Simulation summary

At the DFT-r2SCAN level, TiVMo3 (Cmcm) shows a ρλ along the worst axis of 11.6 ×10⁻¹⁶ Ω m².
At the SevenNet-0 (machine-learned potential) level, Mg3GeO (Pm-3m) shows a lowest q = 0 optical phonon frequency ν_opt (minus sign if imaginary) of 123.7 cm⁻¹.
According to DFT-r2SCAN, Ba3In2O5Te (P4/mmm) has an average Bader volume of Ba of 24.5 Å3, an average Bader volume of In of 12.9 Å3, an average Bader volume of O of 14.7 Å3 and an average Bader volume of Te of 45.1 Å3.
At the DFT-r2SCAN level, the EuIrSi3(101) surface (I4mm) (half a plane of Eu termination above Si) shows a work function Φ of 3.10 eV.
At the PET-OMat-S (machine-learned potential) level, WCo7 (Fm-3m) (under biaxial strain of +2% in the (001) plane) shows a volume of 11.5 Å³/atom.
According to DFT-r2SCAN, ErGaO3 (P63cm) has a Fröhlich coupling constant for electrons of 1.49, a Fröhlich polaron binding energy for electrons of 110.3 meV, an electron large-polaron effective mass of 0.509 m_e, an average energy of the polar LO modes of 73 meV, an ε_∞ (polaron model input) of 3.89 and a static relative permittivity ε_s entering the polaron model of 12.0.
At the rev-vdW-DF2 level, a sheet of TiCl2 (C2/m) (2 layers) shows a cleaving energy of 0.25 J/m^2.
At the r²SCAN+SOC level, hole carriers in Ba3CaO4 (Amm2) shows a peak thermoelectric power factor per relaxation time at 300 K of 25 ×10¹⁰ W/(m K² s), a peak thermoelectric power factor per relaxation time at 600 K of 65 ×10¹⁰ W/(m K² s) and a peak thermoelectric power factor per relaxation time at 900 K of 100 ×10¹⁰ W/(m K² s).